DFT results

compound	symmetry	theory	unit cell volume [Å³]	number of formula units Z	volume per atom [Å³]
PbCdGeO$_4$	Pmc2$_1$, No. 26	DFT-PBEsol	193.7	2	13.84